Calculated properties

At the PBEsol level, tetragonal YScP2 (space group P4/mmm) shows an average volume per atom of 20 Å³ per atom. According to r²SCAN, monoclinic SrSnO3 (space group C2/m) has an average Bader volume of Sr of 17.8 Å3, an average Bader volume of Sn of 10.7 Å3 and an average Bader volume of O of 15.4 Å3. According to HISS, tetragonal Ti2Co (space group I4/mmm) (at 8 GPa) has a softest optical mode frequency at q = 0 (negative if unstable) of 253.8 cm-1. According to PBEsol, vanadium at the Si position in hexagonal Co3Si (space group P6_3/mmc) (1 out of 6) has an average DOS within approximately ±0.4 eV of the Fermi level of 1.304 states/eV per atom. According to r2SCAN+rVV10, the GaP(110)/BeTe(110) heterojunction has a band offset VBM(GaP) − VBM(BeTe) of -0.35 eV. According to HSE06, rhombohedral Ba2PdTe (space group R-3m) has a computed band gap Eg of 1.1 eV. At the PBEsol level, rhombohedral ZnIn4As4S (space group R3m) shows a softest optical mode frequency at q = 0 (negative if unstable) of 30.68 cm-1. At the r²SCAN level, the 121Sb Mössbauer resonance in tetragonal La2Pd4SbAs3 (space group P-4m2) shows an antimony isomer shift referenced to InSb of -0.19 mm/s, a quadrupole coupling eQV_zz at the Sb site of 8.32 mm/s, an electric field gradient Vzz at Sb of -19.0 ×10²¹ V/m² and a quadrupole asymmetry parameter for antimony of 0.00. According to r²SCAN, tetragonal V4Mo3Mn (space group P4/mmm) has a 11 component of the elastic stiffness tensor in Voigt notation of 336 GPa, a 12 component of the elastic stiffness tensor in Voigt notation of 94.7 GPa, a 13 component of the elastic stiffness tensor in Voigt notation of 99.8 GPa, a 33 component of the elastic stiffness tensor in Voigt notation of 339 GPa, a 44 component of the elastic stiffness tensor in Voigt notation of 56.6 GPa and a 66 component of the elastic stiffness tensor in Voigt notation of 60.5 GPa. According to r2SCAN+D3(BJ), rhombohedral GaAl5N5P (space group R3) (remark: doubtful: it includes the strain energy of another functional's geometry) has a formation energy from the elements of -1.2 eV/atom. According to r²SCAN, Ag3Zn5 (space group Cmmm) has an incompressibility of 105 GPa. At the SevenNet-0 (machine-learned potential) level, tetragonal Zr2GaSb3 (space group P-4m2) shows a softest optical mode frequency at q = 0 (negative if unstable) of 39.97 cm-1. At the SG4 level, orthorhombic AgSbSe (space group Pnma) shows an average volume per atom of 28 Å³ per atom. According to PBEsol, tetragonal La2RhGa (space group P4/mmm) has a ρ × λ parallel to the c axis of 10.56 10⁻¹⁶ Ω m². According to r2SCAN+rVV10, triclinic C8H10CoN4O6S2 (space group P-1) has a Co local moment of 2.53 Bohr magnetons. According to r2SCAN+rVV10, NbRu(111) grown on BaTe3(100) has a shortest nearest-neighbour distance across the interface of 2.85 Å and an interface dipole potential of -0.96 eV.